According to PBEsol, SrSb2O2(CO3)2 (space group Ccc2) has an atomic volume of 12.9 A^3/atom.
At the r2SCAN level, monoclinic iron tetraphosphide (space group P21/c) shows a computed minimum vertical gap between the valence and conduction bands of 0.80 eV. Experimentally, FeP4 (monoclinic, P21/c) has a band gap of 0.32 eV (300 K, thermal gap, twice the resistivity activation energy, resistivity vs temperature).
According to mBJ, zinc-blende beryllium telluride (uniaxial [111] strain of +1%) has a mh* (harmonic average over directions) of 0.326 m_e.
At the r²SCAN0 level, elpasolite AlKCs2F6 shows a computed minimum vertical gap between the valence and conduction bands of 10.60 eV, a mass per unit volume of 4.31 g/cm3 and a formation energy with respect to competing phases of -34 meV/atom.
At the PBEsol level, Al2PAs (space group P-4m2) (+2% biaxial strain in the (001) plane, other dimensions held) shows a mh* (harmonic average over directions) of 0.266 m_e, a strain energy of 9.159 meV/atom and an average in-plane stress (tensile positive) of 3.283 GPa.
According to r2SCAN, tetragonal Pd3Mo (space group I4/mmm) has an atomic volume of 14.8 A^3/atom.
According to PET-OMat-S+D3(BJ) (machine-learned potential), a sheet of rhombohedral Bi2Se3 (space group R-3m) (3 layers) has an energy of cleavage of 0.36 J m-2.
According to DD-r²SCANH with spin-orbit coupling, delafossite AgScO2 (space group R-3m) has a difference between the lowest direct and fundamental band gaps (E_dir − Eg) in DD-r2SCANH of 0.67 eV.
According to r²SCAN+rVV10, hexagonal NiLi2C (space group P6/mmm) has a mass per unit volume of 3.00 g/cm3, an atomisation energy per atom of 3.81 eV/atom and a DOS at EF of 0.256 per eV per atom.
According to PBEsol, cubic lutetium dihydride (space group Fm-3m) (keeping the LaH2 lattice) has a DOS within ~0.2 eV of EF of 0.252 states/eV per atom and an average band velocity magnitude at EF of 6.167 10⁵ m/s.
According to PBEsol+DMFT at 600 K, cubic V2SiO4 (space group Fd-3m) (double counting: following, kelvin: 600) has a proportion of states on the magnetic ions at the poorer edge of the DMFT band gap, defined as 0 if the gap is absent or set by a broad band of 93 %.
At the PBEsol level, hexagonal niobium(IV) carbide (space group P63/mmc) shows an incompressibility of 316 GPa. In the lab, NbC (Fm-3m) shows a bulk modulus of 320 GPa (298 K, isothermal).
According to PBEsol, hexagonal AlBa2GeSi2 (space group P-6m2) has a heat of formation of -0.46 eV/atom.
At the r2SCAN level, orthorhombic PdCaSb (space group Pnma) shows a total solar absorptance of a smooth, flat surface of 55 %, a plasmonic quality factor −ε1/ε2 at 633 nm of 0.00, an optical reflectance for 633 nm light of 25 % and a luminous transmittance in daylight (10 nm film) of 45 %.
According to PBE, a (11-20)-oriented rhombohedral In4AuCo surface (space group R-3m) (d_slab = 4.5 Å) has a vacuum work function of 4.04 eV.
At the LDA level, a sheet of MoAsF (space group R3m) (2 layers) shows an energy of cleavage of 0.17 J m-2.